Simulation summary

hexagonal MoS<sub>2</sub>(0001) deposited on CaO<sub>2</sub>(001) / r²SCAN+rVV10 with HSE06 band edges / barrier height for holes going from MoS<sub>2</sub> to CaO<sub>2</sub>: 0.926 eV / barrier height for electrons going from CaO<sub>2</sub> to MoS<sub>2</sub>: -2.74 eV
PtS<sub>2</sub>(0001) deposited on SnS(100) / r²SCAN+rVV10 with HSE06 band edges / barrier height for holes going from PtS<sub>2</sub> to SnS: -0.65 eV / barrier height for electrons going from SnS to PtS<sub>2</sub>: -0.68 eV
C2/c GdNbO4(110) on Fd-3m Si(111), fit 3 / r²SCAN+rVV10 with HSE06 band edges (remark: 4f levels left out) / barrier height for holes going from GdNbO<sub>4</sub> to Si: -3.58 eV / barrier height for electrons going from Si to GdNbO<sub>4</sub>: 0.489 eV
SrMg<sub>2</sub>Bi<sub>2</sub>(0001) deposited on GaAs(111)A, fit 2 / r²SCAN+rVV10 with HSE06 band edges / barrier height for holes going from SrMg<sub>2</sub>Bi<sub>2</sub> to GaAs: 0.629 eV / barrier height for electrons going from GaAs to SrMg<sub>2</sub>Bi<sub>2</sub>: -0.112 eV
AgLaOS(001) deposited on InGaN<sub>2</sub>(100) [wurtzite (11-20)] / r²SCAN+rVV10 with HSE06 band edges / barrier height for holes going from AgLaOS to InGaN<sub>2</sub>: -0.35 eV / barrier height for electrons going from InGaN<sub>2</sub> to AgLaOS: 0.45 eV
ZnSnP<sub>2</sub>(110) deposited on AlInP<sub>2</sub>(112) [zincblende (110)], fit 2 / r²SCAN+rVV10 with dielectric-dependent hybrid r²SCAN band edges (remark: not checked against measurements) / barrier height for holes going from ZnSnP<sub>2</sub> to AlInP<sub>2</sub>: 0.39 eV / barrier height for electrons going from AlInP<sub>2</sub> to ZnSnP<sub>2</sub>: -0.20 eV
LaYO<sub>3</sub>(100) deposited on Sr<sub>3</sub>P<sub>4</sub>(100) / r²SCAN+rVV10 with HSE06 band edges / barrier height for holes going from LaYO<sub>3</sub> to Sr<sub>3</sub>P<sub>4</sub>: -3.31 eV / barrier height for electrons going from Sr<sub>3</sub>P<sub>4</sub> to LaYO<sub>3</sub>: 1.55 eV
AlInP<sub>2</sub>(112) [zincblende (110)] deposited on Ga<sub>2</sub>AsP(100) [zincblende (110)], fit 3 / r²SCAN+rVV10 (remark: not checked against measurements) / barrier height for holes going from AlInP<sub>2</sub> to Ga<sub>2</sub>AsP: -0.38 eV / barrier height for electrons going from Ga<sub>2</sub>AsP to AlInP<sub>2</sub>: 0.04 eV
Sc<sub>2</sub>Se<sub>3</sub>(001) deposited on Zn<sub>3</sub>P<sub>2</sub>(100) / r²SCAN+rVV10 with HSE06 band edges / barrier height for holes going from Sc<sub>2</sub>Se<sub>3</sub> to Zn<sub>3</sub>P<sub>2</sub>: -0.81 eV / barrier height for electrons going from Zn<sub>3</sub>P<sub>2</sub> to Sc<sub>2</sub>Se<sub>3</sub>: -0.73 eV
ε-GaSe(0001) deposited on K<sub>3</sub>As(0001) / r²SCAN+rVV10 with HSE06 band edges / barrier height for holes going from GaSe to K<sub>3</sub>As: -1.17 eV / barrier height for electrons going from K<sub>3</sub>As to GaSe: -0.12 eV
P-421m BaTe3(001) on Pbam PbZrO3(001) / r²SCAN+rVV10 with HSE06 band edges / barrier height for holes going from BaTe<sub>3</sub> to PbZrO<sub>3</sub>: 0.49 eV / barrier height for electrons going from PbZrO<sub>3</sub> to BaTe<sub>3</sub>: -1.66 eV
Ba<sub>2</sub>PdF<sub>6</sub>(100) deposited on SrS(100) / r²SCAN+rVV10 with HSE06 band edges / barrier height for holes going from Ba<sub>2</sub>PdF<sub>6</sub> to SrS: -1.68 eV / barrier height for electrons going from SrS to Ba<sub>2</sub>PdF<sub>6</sub>: -1.07 eV
CdZnTe<sub>2</sub>(112) [zincblende (110)] deposited on CuAlTe<sub>2</sub>(110) / HSE06 hybrid DFT (remark: not checked against measurements) / barrier height for holes going from CdZnTe<sub>2</sub> to CuAlTe<sub>2</sub>: -0.21 eV / barrier height for electrons going from CuAlTe<sub>2</sub> to CdZnTe<sub>2</sub>: -0.79 eV
YScO<sub>3</sub>(001) deposited on BiOI(001) / r²SCAN+rVV10 with HSE06 band edges / barrier height for holes going from YScO<sub>3</sub> to BiOI: 0.72 eV
CaSb<sub>2</sub>O<sub>6</sub>(10-12) deposited on monoclinic HfZrO<sub>4</sub>(001) [ferroelectric hafnia (100)] / r²SCAN+rVV10 with HSE06 band edges / barrier height for holes going from CaSb<sub>2</sub>O<sub>6</sub> to HfZrO<sub>4</sub>: 0.18 eV / barrier height for electrons going from HfZrO<sub>4</sub> to CaSb<sub>2</sub>O<sub>6</sub>: -0.74 eV
CuInSe<sub>2</sub>(110) deposited on InP(110) / r²SCAN+rVV10 with HSE06 band edges / barrier height for holes going from CuInSe<sub>2</sub> to InP: 0.23 eV
R-3c AlF3(10-14) on I-42d CdSnAs2(110), fit 2 / r²SCAN+rVV10 with HSE06 band edges / barrier height for holes going from AlF<sub>3</sub> to CdSnAs<sub>2</sub>: -6.97 eV / barrier height for electrons going from CdSnAs<sub>2</sub> to AlF<sub>3</sub>: 3.58 eV
LiAlSi(110) deposited on Cu<sub>2</sub>O(110) / r²SCAN+rVV10 with HSE06 band edges / barrier height for holes going from LiAlSi to Cu<sub>2</sub>O: 0.75 eV / barrier height for electrons going from Cu<sub>2</sub>O to LiAlSi: -0.74 eV
AgCuS(110) deposited on BiOBr(001), fit 2 / r²SCAN+rVV10 with HSE06 band edges / barrier height for holes going from AgCuS to BiOBr: 2.83 eV / barrier height for electrons going from BiOBr to AgCuS: 1.16 eV
BaO(100) deposited on BP(100) / r²SCAN+rVV10 with HSE06 band edges / barrier height for holes going from BaO to BP: -2.28 eV / barrier height for electrons going from BP to BaO: -1.00 eV
GeS(100) deposited on DyNiSb(110) / r²SCAN+rVV10 with HSE06 band edges (remark: 4f levels left out) / barrier height for holes going from GeS to DyNiSb: -1.27 eV / barrier height for electrons going from DyNiSb to GeS: -0.02 eV
AlGa<sub>3</sub>N<sub>4</sub>(010) [wurtzite (11-20)] deposited on Bi<sub>2</sub>GeTe<sub>4</sub>(0001) / r²SCAN+rVV10 with HSE06 band edges / barrier height for holes going from AlGa<sub>3</sub>N<sub>4</sub> to Bi<sub>2</sub>GeTe<sub>4</sub>: -0.93 eV
4H SiC(0001)A deposited on ZrS<sub>2</sub>(0001) / r²SCAN+rVV10 with HSE06 band edges / barrier height for holes going from SiC to ZrS<sub>2</sub>: -1.52 eV / barrier height for electrons going from ZrS<sub>2</sub> to SiC: -0.05 eV
P63/mmc BN(0001) on P63/m Si3N4(10-10) / r²SCAN+rVV10 with HSE06 band edges / barrier height for holes going from BN to Si<sub>3</sub>N<sub>4</sub>: -0.604 eV / barrier height for electrons going from Si<sub>3</sub>N<sub>4</sub> to BN: -0.877 eV